First-principles data

[r²SCAN] BaCu(SeO3)2 (space group Pmn21, no. 31): effective density of valence states at 300 K = 2.5e+20 per cm³, distance to the next valence band of its spin = 0.00 eV, distance to the valence top of the other spin = 0.11 eV
[r2SCAN+U] vanadium(III) oxyfluoride (space group C2, no. 5): effective density of valence states at 300 K = 4.6e+20 per cm³, distance to the next valence band of its spin = 0.10 eV, distance to the valence top of the other spin = 2.32 eV
[r2SCAN+U] V5O9 (space group P1, no. 1): effective density of valence states at 300 K = 9.5e+19 per cm³, distance to the next valence band of its spin = 0.05 eV, distance to the valence top of the other spin = 2.12 eV
[r2SCAN+U] NiCo2SiO4 (space group Cm): effective density of valence states at 300 K = 1.4e+20 per cm³, distance to the next valence band of its spin = 0.54 eV, distance to the valence top of the other spin = 1.03 eV
[r2SCAN+rVV10] C16H20Cl2FeMnN6O2 (space group P-1, no. 2): effective density of valence states at 300 K = 5.8e+20 per cm³, distance to the next valence band of its spin = 0.15 eV, distance to the valence top of the other spin = 0.30 eV
[r²SCAN] Sr3CaIrO6 (space group R-3c, no. 167): effective density of valence states at 300 K = 1.6e+20 per cm³, distance to the next valence band of its spin = 0.01 eV, distance to the valence top of the other spin = 0.17 eV
[r2SCAN+rVV10] HgNpS2 (space group P-3m1, no. 164): effective density of valence states at 300 K = 4.4e+19 per cm³, distance to the next valence band of its spin = 0.65 eV, distance to the valence top of the other spin = 0.42 eV
[r²SCAN] ScAm2TaO7 (space group Imma, no. 74): effective density of valence states at 300 K = 3.9e+19 per cm³, distance to the next valence band of its spin = 0.10 eV, distance to the valence top of the other spin = 2.17 eV
[r2SCAN+U] BaDyFe4O7 (space group P1): effective density of valence states at 300 K = 8.6e+19 per cm³, distance to the next valence band of its spin = 0.25 eV, distance to the valence top of the other spin = 0.22 eV
[r2SCAN+U] Tl3UF8 (space group I4/mmm, no. 139): effective density of valence states at 300 K = 2.2e+20 per cm³, distance to the next valence band of its spin = 0.89 eV, distance to the valence top of the other spin = 0.92 eV
[r2SCAN+rVV10] CrAt3 (space group R-3, no. 148): effective density of valence states at 300 K = 5.3e+19 per cm³, distance to the next valence band of its spin = 0.00 eV, distance to the valence top of the other spin = 0.16 eV
[r²SCAN] CuPdP2O7 (space group C2/c): effective density of valence states at 300 K = 2e+20 per cm³, distance to the next valence band of its spin = 0.01 eV, distance to the valence top of the other spin = 0.05 eV